Computed values

r2SCAN+rVV10 with HSE06 band edges run on cubic cadmium selenide (#216), substitutional In impurity at the Cd site (remark: further charges may be stable) finished: (+/0) donor level above the valence band = 1.51 eV, (+/0) donor level below the conduction band = 0.01 eV
r²SCAN run on Ba3B6O11F2 (#4) (remark: signs depend on the cell's orientation) finished: ionic contribution to the Pockels coefficient r22 = -0.71 pm/V, ionic contribution to the Pockels coefficient r61 = 0.31 pm/V, ionic contribution to the Pockels coefficient r12 = 0.13 pm/V, ionic contribution to the Pockels coefficient r32 = 0.25 pm/V, ionic contribution to the Pockels coefficient r63 = 0.19 pm/V, ionic contribution to the Pockels coefficient r41 = 0.09 pm/V
r²SCAN run on Ru5Pd2Si2Ge2 (P3m1) finished: electronic density of states near the Fermi level (within about 0.4 eV) = 0.625 states/eV per atom
r2SCAN+U run on mullite-type Al2Fe2Bi2O9 finished: stiffness matrix element C11 = 143 GPa, stiffness matrix element C12 = 72.0 GPa, stiffness matrix element C13 = 59.8 GPa, stiffness matrix element C22 = 170 GPa, stiffness matrix element C23 = 64.3 GPa, stiffness matrix element C33 = 213 GPa
r2SCAN with HSE06 band edges run on lead titanium oxide (Pb5Ti5O14) (#1), substitutional F impurity at the O site, site 1a at 0.42 0.78 0.89, in the growth that favours it most (remark: further charges may be stable) finished: defect formation enthalpy with the Fermi energy at midgap = 1.05 eV
HSE06 run on beta-Si3N4 (P63/m), C on Si's site next to Hf on Si's site finished: net magnetic moment of the defect with charge +1 = 1 μB, net magnetic moment of the defect with charge 0 = 0 μB, net magnetic moment of the defect with charge -1 = 1 μB, net magnetic moment of the defect with charge -2 = 0 μB, net magnetic moment of the defect with charge -3 = 1 μB
r2SCAN+rVV10 run on R-3c RhF3(10-14)/I4/mmm SrO2(001) stack finished: separation work = 1.54 J m⁻², shortest film–substrate distance = 1.94 Å, dipole potential step across the interface = 3.35 eV
r²SCAN run on Ti6AuZn5 (Cmmm) finished: DOS at the Fermi level (SOC included) = 0.50 per eV per atom
HISS run on nickel tin nitride (Ni3SnN) (#221), +1.5% biaxial strain in the (111) plane finished: electronic density of states near the Fermi level (within about 0.2 eV) = 0.361 states/eV per atom, strain energy per atom = 1.944 meV/atom, average in-plane normal stress (+ tensile, − compressive) = 2.366 GPa
revTPSS run on magnesium mercury nitride (Mg2HgN2) (#139) finished: electronic density of states near the Fermi level (within about 0.2 eV) = 0.216 states/eV per atom
r2SCAN+U run on V2F7 (P21) finished: energy above the hull (EAH) = 66 meV/atom, calculated density = 3.06 g/cm^3
r2SCAN+U run on A-site-ordered perovskite Fe4Cu3YO12 finished: avg. Bader charge (Y) = 2.26 e, avg. Bader charge (Cu) = 1.30 e, avg. Bader charge (Fe) = 1.93 e, avg. Bader charge (O) = -1.16 e
r2SCAN+rVV10 shifted to the HSE06 gap run on thulium protactinium sulfide (TmPaS4) (#10) finished: n (λ = 589 nm, E nearly ⊥ ab) = 2.41, refractive index along the b axis at 589 nm = 2.72, refractive index for 589 nm light polarised at an angle of 8° to the a-axis = 2.76
r²SCAN run on strontium manganese nitride (Sr3MnN3) (#176), (0001) facet, Sr3MnN3-terminated, with Sr3MnN3 beneath finished: electron work function = 2.83 eV
the study of a defect (r2SCAN+rVV10, against HSE06's band edges, with one trapped carrier's self-interaction removed) run on magnesium cadmium zinc telluride (Mg2CdZn2Te5) (#119), substitutional Na impurity at the Mg site finished: E_f(defect) at EF = (EV + EC)/2 for the most favorable chemical potentials = 0.38 eV, mid-gap defect formation energy minimised over sites and allowed chemical potentials = 0.38 eV
r2SCAN+rVV10 run on C10H26O6P2Sn (#2) (remark: without LO-TO splitting) finished: highest phonon wavenumber at q = 0 (without LO–TO splitting) = 3129 cm-1
r2SCAN+rVV10 run on 1L-MgCl2/1L-Bi2Se3 finished: E_bind = 10.1 meV Å⁻², interfacial distance = 3.42 Å, interlayer dipole step = -0.0975 eV
PET-MAD-S 1.6 (machine-learned potential) run on BaSrGa2 (P-1), P-1 order with 67% unlike pairs (remark: doubtful: the cells may differ in a second way, such as a distortion that only some of them made, so their differences needn't come from the stated change) finished: mean atomic volume = 36.4 Å³/atom
r2SCAN+rVV10 with HSE06 band edges run on Fm-3m Pd(100) on I41/a BaWO4(001) (remark: this method failed a lab check: a barrier's change between two metals on one substrate) finished: electron injection barrier = 2.31 eV, hole injection barrier = 3.91 eV
HSE06+SOC run on silver scandium tin sulfide (AgScSnS4) (#74) finished: ratio of a-axis electrical conductivity to relaxation time at 600 K without doping = 0.00071 ×10¹⁸ per Ω m s, ratio of a-axis electrical conductivity to relaxation time at 900 K without doping = 0.026 ×10¹⁸ per Ω m s, conductivity-to-relaxation-time ratio (undoped, b direction, 600 K) = 0.00082 ×10¹⁸ per Ω m s, conductivity-to-relaxation-time ratio (undoped, b direction, 900 K) = 0.028 ×10¹⁸ per Ω m s, ratio of c-axis electrical conductivity to relaxation time at 600 K without doping = 0.00070 ×10¹⁸ per Ω m s, ratio of c-axis electrical conductivity to relaxation time at 900 K without doping = 0.025 ×10¹⁸ per Ω m s
r²SCAN run on MgBe2As2 (P-3m1), at 300 K finished: median mean free path of heat-carrying phonons = 23 nm, median velocity of the phonons responsible for heat conduction = 3.0 km/s, median τ of heat-carrying phonons = 7.8 ps
r²SCAN run on magnesium indium iridium oxide (Mg2InIrO6) (#146) finished: energy above the hull (EAH) = 74 meV/atom, E_coh = 4.89 eV/atom, calculated density = 6.79 g/cm^3, formation energy E_f calculated with spin–orbit coupling (SOC) = -1.903 eV/atom
r²SCAN run on gold titanium sulfide (AuTi2S4) (#227) finished: principal EFG component Vzz at the Au site = 0.00 ×10²¹ V/m², principal EFG component Vzz at the Ti site = 0.72 ×10²¹ V/m², asymmetry parameter of the electric field gradient at Ti = 0.00, abs(CQ) for Ti = 4.31 MHz, Ti NQR frequency ν_NQR (highest line) = 0.925 MHz, principal EFG component Vzz at the S site = 4.44 ×10²¹ V/m²
r2SCAN+rVV10 run on calcium silver bismuth selenide (Ca2AgBiSe4) (#10) finished: stiffness matrix element C11 = 97.5 GPa, stiffness matrix element C12 = 36.8 GPa, stiffness matrix element C13 = 44.8 GPa, stiffness matrix element C22 = 99.1 GPa, stiffness matrix element C23 = 41.1 GPa, stiffness matrix element C33 = 85.9 GPa